Crystal; Symmetry; Case; Theory; Remark; Result
LaMg₂PtSi; I4mm, #107; -; r2SCAN; -; B_0 79 GPa
non-crystalline 71GeO₂–29Ta₂O₅ (mol%); -; -; r2SCAN+rVV10; a learned potential made the glass; dens. 5.79 g cm⁻³
Zr₃V₂Ga₃; P6₃/mcm, #193; -; r2SCAN; -; g(E_F) 0.51 per eV per atom
ScRh₃B₂; P6/mmm, #191; neutral V_B, 36-atom cell, from the pure elements; BEEF-vdW; doubtful: it includes the strain energy of another functional's geometry; formation enthalpy 0.25 eV
ScZrFe₃Ru; R3m, #160; double counting: fixed, bands: r2scan, kelvin: 600; r2SCAN+DMFT at 600 K with a fixed double counting; -; proportion of states on the magnetic ions at the poorer edge of the DMFT band gap, defined as 0 if the gap is absent or set by a broad band 0.00 %
Cr₁₆SiC₄; C2/m, #12; -; r2SCAN; -; "Cr 3d projected DOS at the Fermi level (states/eV per Cr atom) 0.70; Si 3p projected DOS at the Fermi level (states/eV per Si atom) 0.13; C 2p projected DOS at the Fermi level (states/eV per C atom) 0.087"
Cs₂SrI₃Cl; Immm, #71; -; r2SCAN; doubtful; harmonic average of the effective mass of holes over crystal directions 1.896 mₑ
LaBiCu₂O₄; P-3m1, #164; -; GAM; -; computed VBM–CBM gap 1.20 eV
BN; F-43m; B vacancy; HSE06; -; "transition level ε(1+/0) measured from the VBM 0.26 eV; transition level ε(1+/0) measured down from the CBM 5.54 eV; transition level ε(0/1-) measured from the VBM 2.24 eV; transition level ε(0/1-) measured down from the CBM 3.55 eV; transition level ε(1-/2-) measured from the VBM 2.86 eV; transition level ε(1-/2-) measured down from the CBM 2.93 eV"
Sc8PTe3S3; R-3m; -; r2SCAN; -; "average atomic basin volume of scandium from Bader analysis 13.6 Å3; average atomic basin volume of phosphorus from Bader analysis 27.6 Å3; average atomic basin volume of tellurium from Bader analysis 37.8 Å3; average atomic basin volume of sulfur from Bader analysis 27.3 Å3"
Zr8C4N3; C2/m; -; r2SCAN; -; "average partial charge on zirconium by Bader partitioning 1.80 e; average partial charge on carbon by Bader partitioning -2.15 e; average partial charge on nitrogen by Bader partitioning -1.93 e"
Nb₂Ru₃Sn₂; R3m, #160; -; r2SCAN; -; "optical dielectric constant 28.2; lattice contribution to the permittivity ε_latt 29.4; optical refractive index 5.31; birefringence magnitude 0.123; R (below E_g) 0.467; electronic polarizability 26.4 Å³ per formula unit"
ordered inverse spinel Mg₂TiO₄; -; holes; HSE06 + SOC; -; "(S²σ/τ)_max at T = 300 K 17 ×10¹⁰ W/(m K² s); (S²σ/τ)_max at T = 600 K 21 ×10¹⁰ W/(m K² s); (S²σ/τ)_max at T = 900 K 23 ×10¹⁰ W/(m K² s)"
BaMgIn; P4/nmm, #129; -; r2SCAN; -; "G 16.3 GPa; elastic modulus 40.7 GPa; Poisson ratio (ν) 0.25; mass per unit volume 4.44 g cm⁻³; bulk modulus −V(∂P/∂V) 26.7 GPa; elastic anisotropy index Aᵁ 0.31"
Ca₃Zn₂Si₄; C2/m, #12; -; r2SCAN; -; B_0 65 GPa
Y₂CrAgC; P4/mmm, #123; -; r2SCAN; -; "log-log slope of magnetic moment versus volume 0.81; bulk modulus −V(∂P/∂V) 93.1 GPa"